Calculated properties

Tl3LaPr2Te6 (C2/m) was studied in r2SCAN+rVV10, where its m_e*[100] equals 0.45 m0, its electron m* (∥ b) equals 0.47 m0 and its electron effective mass perpendicular to the ab plane equals 2.4 m0. Sr10Mg4FeMo5O30 (P-1) was studied in r2SCAN+U, where its effective electron mass at 5° to the [110] direction equals 1.2 m0, its effective electron mass at 10° to the [1−10] direction equals 2.5 m0 and its conduction-band effective mass at 8° from the normal to the (001) plane equals 4.8 m0.